{"formula": "In2Bi2Se5", "sg": "P-3m1", "xc": "r2SCAN+SOC", "remark": "The undoped crystal's own electrons and holes change the coefficient by 10 μV/K or more up to 10²⁰ per cm³ at 300 K, up to 10²¹ at 600 K and up to 10²¹ at 900 K, and the second set's often at heavier doping and lower temperature too. Those values, of which some even have their sign reversed, hang on the overlap, and on giving electrons and holes the same relaxation time. r2SCAN can close a real gap. HSE06 gives these bands no gap", "undoped Seebeck coefficient at room temperature [uV/K]": 6}
{"formula": "AlInAs2", "sg": "R3m", "xc": "r2SCAN+SOC", "undoped Seebeck coefficient at 600 K [uV/K]": -586, "undoped Seebeck coefficient at 900 K [uV/K]": -394}
{"formula": "Pd3P2Se6S2", "sg": "P-3m1", "xc": "r2SCAN+SOC", "remark": "The undoped crystal's own electrons and holes change the coefficient by 10 μV/K or more up to 10¹⁸ per cm³ at 900 K, and the second set's often at heavier doping and lower temperature too. Those values hang on the gap, and on giving electrons and holes the same relaxation time. r2SCAN usually makes a gap too narrow. HSE06 gives these bands a gap of 2.07 eV", "undoped Seebeck coefficient at 900 K [uV/K]": -584}
{"formula": "Al3Fe", "sg": "P42/mnm", "xc": "r2SCAN+SOC", "remark": "The undoped crystal's own electrons and holes change the coefficient by 10 μV/K or more up to 10¹⁸ per cm³ at 300 K, up to 10¹⁹ at 600 K and up to 10²⁰ at 900 K, and the second set's often at heavier doping and lower temperature too. Those values hang on the gap, and on giving electrons and holes the same relaxation time. HSE06 gives these bands a gap of 0.65 eV", "undoped a-axis Seebeck coefficient at room temperature [uV/K]": 163, "undoped a-axis Seebeck coefficient at 600 K [uV/K]": 122, "undoped a-axis Seebeck coefficient at 900 K [uV/K]": 85, "S_c (undoped, 300 K) [uV/K]": 198, "S_c (undoped, 600 K) [uV/K]": 128, "S_c (undoped, 900 K) [uV/K]": 89}
{"formula": "Tl3BSe3", "sg": "P21/m", "xc": "HSE06+SOC", "Seebeck coefficient S of the undoped material in its most conductive direction at 600 K [uV/K]": -299, "Seebeck coefficient S of the undoped material in its most conductive direction at 900 K [uV/K]": -249, "Seebeck coefficient S of the undoped material at 600 K along the axis of second-highest conductivity [uV/K]": 196, "Seebeck coefficient S of the undoped material at 900 K along the axis of second-highest conductivity [uV/K]": 160, "thermoelectric power of the undoped crystal along its least conducting principal axis at 600 K [uV/K]": -442, "thermoelectric power of the undoped crystal along its least conducting principal axis at 900 K [uV/K]": -299}
{"formula": "SrSbSe2F", "sg": "P4/nmm", "xc": "HSE06+SOC", "undoped Seebeck coefficient at 900 K [uV/K]": -15}
{"formula": "Y4N2Te2S", "sg": "C2/m", "xc": "r2SCAN+SOC", "remark": "The undoped crystal's own electrons and holes change the coefficient by 10 μV/K or more up to 10¹⁸ per cm³ at 900 K, and the second set's often at heavier doping and lower temperature too. Those values hang on the gap, and on giving electrons and holes the same relaxation time. r2SCAN usually makes a gap too narrow. HSE06 gives these bands a gap of 1.51 eV", "Seebeck coefficient S of the undoped material in its most conductive direction at 600 K [uV/K]": 188, "Seebeck coefficient S of the undoped material in its most conductive direction at 900 K [uV/K]": 14, "Seebeck coefficient S of the undoped material at 600 K along the axis of second-highest conductivity [uV/K]": 317, "Seebeck coefficient S of the undoped material at 900 K along the axis of second-highest conductivity [uV/K]": 199, "thermoelectric power of the undoped crystal along its least conducting principal axis at 600 K [uV/K]": 75, "thermoelectric power of the undoped crystal along its least conducting principal axis at 900 K [uV/K]": 483}
{"formula": "α-WSnO4", "xc": "r2SCAN+SOC", "remark": "The undoped crystal's own electrons and holes change the coefficient by 10 μV/K or more up to 10¹⁸ per cm³ at 900 K, and the second set's often at heavier doping and lower temperature too. Those values hang on the gap, and on giving electrons and holes the same relaxation time. r2SCAN usually makes a gap too narrow. HSE06 gives these bands a gap of 2.05 eV", "undoped Seebeck coefficient at 900 K [uV/K]": -248}
{"formula": "In2Pt3", "sg": "P63/mmc", "xc": "r2SCAN+SOC", "remark": "The undoped crystal's own electrons and holes change the coefficient by 10 μV/K or more up to 10²¹ per cm³ at 300 K, up to 10²¹ at 600 K and up to 10²¹ at 900 K, and the second set's often at heavier doping and lower temperature too. Those values, of which some even have their sign reversed, hang on the overlap, and on giving electrons and holes the same relaxation time", "undoped a-axis Seebeck coefficient at room temperature [uV/K]": -3, "undoped a-axis Seebeck coefficient at 600 K [uV/K]": -7, "undoped a-axis Seebeck coefficient at 900 K [uV/K]": -13, "S_c (undoped, 300 K) [uV/K]": 12, "S_c (undoped, 600 K) [uV/K]": 11, "S_c (undoped, 900 K) [uV/K]": -1}
{"formula": "half-Heusler BiNiY", "sg": "F-43m", "xc": "r2SCAN+SOC", "remark": "The undoped crystal's own electrons and holes change the coefficient by 10 μV/K or more up to 10¹⁸ per cm³ at 300 K, up to 10¹⁹ at 600 K and up to 10²⁰ at 900 K, and the second set's often at heavier doping and lower temperature too. Those values, of which some even have their sign reversed, hang on the gap, and on giving electrons and holes the same relaxation time. HSE06 gives these bands a gap of 0.17 eV", "undoped Seebeck coefficient at room temperature [uV/K]": 85, "undoped Seebeck coefficient at 600 K [uV/K]": 13, "undoped Seebeck coefficient at 900 K [uV/K]": -12}
{"formula": "GeSe", "sg": "R-3m", "xc": "HSE06+SOC", "undoped Seebeck coefficient at room temperature [uV/K]": -159, "undoped Seebeck coefficient at 600 K [uV/K]": -110, "undoped Seebeck coefficient at 900 K [uV/K]": -93}
{"formula": "MgCdTeSe", "sg": "R3m", "xc": "HSE06+SOC", "undoped Seebeck coefficient at 900 K [uV/K]": -398}
{"formula": "SnIn2ZnP4", "sg": "I-42m", "xc": "HSE06+SOC", "undoped Seebeck coefficient at 900 K [uV/K]": -443}
{"formula": "skippenite (Bi2TeSe2)", "sg": "R-3m", "xc": "r2SCAN+SOC", "remark": "The undoped crystal's own electrons and holes change the coefficient by 10 μV/K or more up to 10¹⁹ per cm³ at 300 K, up to 10²⁰ at 600 K and up to 10²⁰ at 900 K, and the second set's often at heavier doping and lower temperature too. Those values, of which some even have their sign reversed, hang on the gap, and on giving electrons and holes the same relaxation time. r2SCAN usually makes a gap too narrow. HSE06 gives these bands a gap of 0.19 eV", "undoped a-axis Seebeck coefficient at room temperature [uV/K]": -115, "undoped a-axis Seebeck coefficient at 600 K [uV/K]": -71, "S_c (undoped, 300 K) [uV/K]": 68, "S_c (undoped, 600 K) [uV/K]": 189, "S_c (undoped, 900 K) [uV/K]": 225}
{"formula": "beta-PbO2", "sg": "P42/mnm", "xc": "r2SCAN+SOC", "remark": "The undoped crystal's own electrons and holes change the coefficient by 10 μV/K or more up to 10²⁰ per cm³ at 300 K, up to 10²¹ at 600 K and up to 10²¹ at 900 K, and the second set's often at heavier doping and lower temperature too. Those values, of which some even have their sign reversed, hang on the overlap, and on giving electrons and holes the same relaxation time. r2SCAN can close a real gap", "undoped a-axis Seebeck coefficient at room temperature [uV/K]": -26, "undoped a-axis Seebeck coefficient at 600 K [uV/K]": -13, "undoped a-axis Seebeck coefficient at 900 K [uV/K]": -10, "S_c (undoped, 300 K) [uV/K]": -22, "S_c (undoped, 600 K) [uV/K]": -33, "S_c (undoped, 900 K) [uV/K]": -35}
{"formula": "SnSc2Te4", "sg": "C2/m", "xc": "r2SCAN+SOC", "remark": "The undoped crystal's own electrons and holes change the coefficient by 10 μV/K or more up to 10¹⁹ per cm³ at 300 K, up to 10²⁰ at 600 K and up to 10²⁰ at 900 K, and the second set's often at heavier doping and lower temperature too. Those values, of which some even have their sign reversed, hang on the gap, and on giving electrons and holes the same relaxation time. r2SCAN usually makes a gap too narrow. HSE06 gives these bands a gap of 0.27 eV", "Seebeck coefficient S of the undoped material in its most conductive direction at room temperature [uV/K]": -112, "Seebeck coefficient S of the undoped material in its most conductive direction at 600 K [uV/K]": -92, "Seebeck coefficient S of the undoped material in its most conductive direction at 900 K [uV/K]": -74, "Seebeck coefficient S of the undoped material at room temperature along the axis of second-highest conductivity [uV/K]": -52, "Seebeck coefficient S of the undoped material at 600 K along the axis of second-highest conductivity [uV/K]": -28, "Seebeck coefficient S of the undoped material at 900 K along the axis of second-highest conductivity [uV/K]": -7}
{"formula": "CoScC2", "sg": "P4/nmm", "xc": "r2SCAN+SOC", "remark": "The undoped crystal's own electrons and holes change the coefficient by 10 μV/K or more up to 10²⁰ per cm³ at 300 K, up to 10²¹ at 600 K and up to 10²¹ at 900 K, and the second set's often at heavier doping and lower temperature too. Those values, of which some even have their sign reversed, hang on the overlap, and on giving electrons and holes the same relaxation time. r2SCAN can close a real gap", "undoped a-axis Seebeck coefficient at room temperature [uV/K]": -7, "undoped a-axis Seebeck coefficient at 600 K [uV/K]": -5, "undoped a-axis Seebeck coefficient at 900 K [uV/K]": -1, "S_c (undoped, 300 K) [uV/K]": -12, "S_c (undoped, 600 K) [uV/K]": -22, "S_c (undoped, 900 K) [uV/K]": -29}
{"formula": "SnMgSr", "sg": "Pnma", "xc": "HSE06+SOC", "S_c (undoped, 300 K) [uV/K]": -20, "S_c (undoped, 600 K) [uV/K]": -31, "S_c (undoped, 900 K) [uV/K]": -26}
{"formula": "In2CuPS2", "sg": "I-4m2", "xc": "r2SCAN+SOC", "remark": "The undoped crystal's own electrons and holes change the coefficient by 10 μV/K or more up to 10¹⁸ per cm³ at 300 K, up to 10¹⁹ at 600 K and up to 10²⁰ at 900 K, and the second set's often at heavier doping and lower temperature too. Those values, of which some even have their sign reversed, hang on the gap, and on giving electrons and holes the same relaxation time. r2SCAN usually makes a gap too narrow. HSE06 gives these bands a gap of 0.97 eV", "undoped Seebeck coefficient at room temperature [uV/K]": -285, "undoped Seebeck coefficient at 600 K [uV/K]": -150, "undoped Seebeck coefficient at 900 K [uV/K]": -114}
{"formula": "InPt5As", "sg": "P4/mmm", "xc": "HSE06+SOC", "undoped Seebeck coefficient at room temperature [uV/K]": -2, "undoped Seebeck coefficient at 600 K [uV/K]": -4, "undoped Seebeck coefficient at 900 K [uV/K]": -6}
{"formula": "Al2Sr3As4", "sg": "C2/c", "xc": "HSE06+SOC", "undoped Seebeck coefficient at 900 K [uV/K]": 271}
{"formula": "CdHg2Te2Se", "sg": "Cmc21", "xc": "r2SCAN+SOC", "remark": "The undoped crystal's own electrons and holes change the coefficient by 10 μV/K or more up to 10¹⁹ per cm³ at 300 K, up to 10²⁰ at 600 K and up to 10²⁰ at 900 K, and the second set's often at heavier doping and lower temperature too. Those values, of which some even have their sign reversed, hang on the gap, and on giving electrons and holes the same relaxation time. r2SCAN can close a real gap. HSE06 gives these bands a gap of 0.25 eV", "undoped a-axis Seebeck coefficient at room temperature [uV/K]": -73, "undoped a-axis Seebeck coefficient at 600 K [uV/K]": -75, "undoped a-axis Seebeck coefficient at 900 K [uV/K]": -76, "undoped thermopower at room temperature with ∇T along b [uV/K]": -75, "undoped thermopower at 600 K with ∇T along b [uV/K]": -75, "undoped thermopower at 900 K with ∇T along b [uV/K]": -74}
{"formula": "In2SrBa2As4", "sg": "C2/m", "xc": "r2SCAN+SOC", "remark": "The undoped crystal's own electrons and holes change the coefficient by 10 μV/K or more up to 10¹⁸ per cm³ at 600 K and up to 10¹⁹ at 900 K, and the second set's often at heavier doping and lower temperature too. Those values, of which some even have their sign reversed, hang on the gap, and on giving electrons and holes the same relaxation time. r2SCAN usually makes a gap too narrow. HSE06 gives these bands a gap of 0.73 eV", "Seebeck coefficient S of the undoped material in its most conductive direction at room temperature [uV/K]": -834, "Seebeck coefficient S of the undoped material in its most conductive direction at 600 K [uV/K]": -509, "Seebeck coefficient S of the undoped material in its most conductive direction at 900 K [uV/K]": -375, "Seebeck coefficient S of the undoped material at room temperature along the axis of second-highest conductivity [uV/K]": 336, "Seebeck coefficient S of the undoped material at 600 K along the axis of second-highest conductivity [uV/K]": 316, "Seebeck coefficient S of the undoped material at 900 K along the axis of second-highest conductivity [uV/K]": 291}
{"formula": "ZnS2", "sg": "Pa-3", "xc": "r2SCAN+SOC", "undoped Seebeck coefficient at 900 K [uV/K]": 184}
{"formula": "PdBr2", "sg": "C2/c", "xc": "r2SCAN+SOC", "remark": "The undoped crystal's own electrons and holes change the coefficient by 10 μV/K or more up to 10¹⁸ per cm³ at 600 K and up to 10¹⁹ at 900 K, and the second set's often at heavier doping and lower temperature too. Those values, of which some even have their sign reversed, hang on the gap, and on giving electrons and holes the same relaxation time. r2SCAN usually makes a gap too narrow. HSE06 gives these bands a gap of 1.84 eV", "Seebeck coefficient S of the undoped material in its most conductive direction at 600 K [uV/K]": -589, "Seebeck coefficient S of the undoped material in its most conductive direction at 900 K [uV/K]": -438, "Seebeck coefficient S of the undoped material at 600 K along the axis of second-highest conductivity [uV/K]": -535, "Seebeck coefficient S of the undoped material at 900 K along the axis of second-highest conductivity [uV/K]": -432, "thermoelectric power of the undoped crystal along its least conducting principal axis at 600 K [uV/K]": 358, "thermoelectric power of the undoped crystal along its least conducting principal axis at 900 K [uV/K]": 189}
{"formula": "Bi2OS2", "sg": "Cmc21", "xc": "r2SCAN+SOC", "remark": "The undoped crystal's own electrons and holes change the coefficient by 10 μV/K or more up to 10¹⁸ per cm³ at 900 K, and the second set's often at heavier doping and lower temperature too. Those values hang on the gap, and on giving electrons and holes the same relaxation time. r2SCAN usually makes a gap too narrow. HSE06 gives these bands a gap of 1.29 eV", "undoped a-axis Seebeck coefficient at 600 K [uV/K]": -407, "undoped a-axis Seebeck coefficient at 900 K [uV/K]": -313, "undoped thermopower at 600 K with ∇T along b [uV/K]": -233, "undoped thermopower at 900 K with ∇T along b [uV/K]": -178, "S_c (undoped, 600 K) [uV/K]": 179, "S_c (undoped, 900 K) [uV/K]": 209}
{"formula": "Zn2Ge2As3P", "sg": "C2", "xc": "r2SCAN+SOC", "remark": "The undoped crystal's own electrons and holes change the coefficient by 10 μV/K or more up to 10¹⁸ per cm³ at 900 K, and the second set's often at heavier doping and lower temperature too. Those values hang on the gap, and on giving electrons and holes the same relaxation time. r2SCAN usually makes a gap too narrow. HSE06 gives these bands a gap of 1.30 eV", "undoped Seebeck coefficient at 600 K [uV/K]": -392, "undoped Seebeck coefficient at 900 K [uV/K]": -244}
{"formula": "Sr2Ba2P2O", "sg": "I4/mmm", "xc": "r2SCAN+SOC", "remark": "The undoped crystal's own electrons and holes change the coefficient by 10 μV/K or more up to 10¹⁸ per cm³ at 900 K, and the second set's often at heavier doping and lower temperature too. Those values hang on the gap, and on giving electrons and holes the same relaxation time. r2SCAN usually makes a gap too narrow. HSE06 gives these bands a gap of 1.19 eV", "undoped Seebeck coefficient at 600 K [uV/K]": -256, "undoped Seebeck coefficient at 900 K [uV/K]": -245}
{"formula": "HgAg2GeTe2S2", "sg": "C2", "xc": "r2SCAN+SOC", "remark": "The undoped crystal's own electrons and holes change the coefficient by 10 μV/K or more up to 10¹⁹ per cm³ at 600 K and up to 10²⁰ at 900 K, and the second set's often at heavier doping and lower temperature too. Those values, of which some even have their sign reversed, hang on the gap, and on giving electrons and holes the same relaxation time. r2SCAN usually makes a gap too narrow. HSE06 gives these bands a gap of 0.75 eV", "undoped Seebeck coefficient at room temperature [uV/K]": -355, "undoped Seebeck coefficient at 600 K [uV/K]": -204, "undoped Seebeck coefficient at 900 K [uV/K]": -155}
{"formula": "Ba4Sn2O", "sg": "P21/m", "xc": "HSE06+SOC", "undoped Seebeck coefficient at room temperature [uV/K]": -16, "undoped Seebeck coefficient at 600 K [uV/K]": -24, "undoped Seebeck coefficient at 900 K [uV/K]": -23}
{"formula": "MoSeS", "sg": "P-6m2", "xc": "r2SCAN+SOC", "remark": "The undoped crystal's own electrons and holes change the coefficient by 10 μV/K or more up to 10¹⁸ per cm³ at 600 K and up to 10¹⁹ at 900 K, and the second set's often at heavier doping and lower temperature too. Those values hang on the gap, and on giving electrons and holes the same relaxation time. r2SCAN usually makes a gap too narrow. HSE06 gives these bands a gap of 0.97 eV", "undoped Seebeck coefficient at 600 K [uV/K]": -98, "undoped Seebeck coefficient at 900 K [uV/K]": -66}
{"formula": "CdCu2GeTe3Se", "sg": "Cm", "xc": "r2SCAN+SOC", "remark": "The undoped crystal's own electrons and holes change the coefficient by 10 μV/K or more up to 10¹⁹ per cm³ at 300 K, up to 10²⁰ at 600 K and up to 10²⁰ at 900 K, and the second set's often at heavier doping and lower temperature too. Those values, of which some even have their sign reversed, hang on the gap, and on giving electrons and holes the same relaxation time. r2SCAN usually makes a gap too narrow. HSE06 gives these bands a gap of 0.52 eV", "undoped Seebeck coefficient at room temperature [uV/K]": -38, "undoped Seebeck coefficient at 600 K [uV/K]": -45, "undoped Seebeck coefficient at 900 K [uV/K]": -39}